Calculated properties

FeCoSi in P3m1
functional: PET-OMat-S (machine-learned potential)
conventional cell volume: 65.65 Å³
number of formula units Z: 2

Al1 N2 Sc1 in C2/m, no. 12
functional: DFT-PBEsol
conventional cell volume: 157.6 Å³
number of formula units Z: 4

Ga2 Ge3 La4 Si3 in C2, no. 5
functional: DFT-PBEsol
cell volume V: 530.7 Å³
number of formula units Z: 2

Ag1 Cd1 F4 in P2₁/c, no. 14
functional: DFT-r2SCAN
volume of the conventional unit cell: 180.4 Å³
number of atoms in the cell: 12

In7NAs6 in R3
functional: GFN1-xTB (tight binding)
unit cell volume (hexagonal axes, 42 atoms): 1081 Å³

In4Ge(PF6)4Cl2 in C2
functional: r2SCAN+rVV10
volume of the unit cell (Z = 2): 1175 Å³

Ag1 Ga1 Te3 Zn1 in Cm, no. 8
functional: DFT-r2SCAN
unit-cell volume (Z = 2): 360.3 Å³

O4 Te1 Zr1 in Cmmm, no. 65
functional: MACE-MPA-0+D3(BJ) (machine-learned potential)
volume of the unit cell (12 atoms): 164.4 Å³

Ge1 Si3 in P3m1, no. 156
functional: PET-OMAD-S (machine-learned potential)
volume of the conventional unit cell: 82.37 Å³
number of formula units Z: 1

FeRuSi in P-62m
functional: DFT-r2SCAN
volume of the unit cell (Z = 3): 115.6 Å³

KNa2PO4 in P21/c
functional: DFT-r2SCAN
unit cell volume (Z = 4): 443.8 Å³

Ti14Ge3N12 in P-6m2
functional: DFT-r2SCAN
unit cell volume (Z = 1): 309.4 Å³

Co2 Fe1 Pt3 in C2/m, no. 12
functional: DFT-PBE
unit cell volume (Z = 2): 164.2 Å³

Hf1 O9 Pb3 Ti2 in Pmm2, no. 25
functional: SevenNet-l3i5 (machine-learned potential)
volume of the conventional unit cell: 208.9 Å³
number of atoms in the cell: 15
volume per atom: 13.93 Å³

TiP2Se3S3 in P-3
functional: DFT-r2SCAN
conventional cell volume: 461.9 Å³
number of atoms in the cell: 18
volume per atom: 25.66 Å³

CuSbAs2 in I-42d
functional: r2SCAN+rVV10
unit cell volume (Z = 4): 381.9 Å³

Ag4 Ga1 In1 Zn2 in Cmmm, no. 65
functional: PET-MAD-S 1.6 (machine-learned potential)
unit cell volume: 273.9 Å³
number of formula units Z: 2

β-divanadium pentoxide in P2₁/m, no. 11
functional: r2SCAN+rVV10
cell volume (14 atoms): 156.0 Å³
volume per atom: 11.14 Å³

Bi1 In1 Te1 in Pnma, no. 62
functional: SevenNet-0 (machine-learned potential)
volume of the conventional unit cell: 453.6 Å³
number of formula units Z: 4

Pt5NiSi3 in Amm2
functional: PET-OMat-S (machine-learned potential)
unit cell volume (18 atoms): 259.7 Å³

Cu3 Ni3 Sn2 in Pm, no. 6
functional: revPBE
conventional cell volume (8 atoms): 111.8 Å³

Ga4SeS3 in P3m1
functional: PBEsol+D3
unit cell volume: 173.5 Å³
number of formula units Z: 1

Fe1 In1 O6 Zn3 in R3m, no. 160
functional: r2SCAN+U
unit-cell volume (hexagonal axes, Z = 3): 391.1 Å³

La1 Ni2 Si2 in I4/mmm, no. 139
functional: PET-OMat-S (machine-learned potential)
cell volume V: 163.4 Å³
number of atoms in the cell: 10